Calculated properties

BaAlF5 [P2_12_12_1] | an estimate of Ce³⁺'s light (r2SCAN+U ΔSCF and a learned potential's force constants, scaled to measurement) | estimated Ce³⁺ 5d–4f photoluminescence (PL) energy 4.38 eV
Y3Si6N11 [P4bm] | an estimate of Ce³⁺'s light (r2SCAN+U ΔSCF and a learned potential's force constants, scaled to measurement) | estimated Ce³⁺ 5d–4f photoluminescence (PL) energy 2.09 eV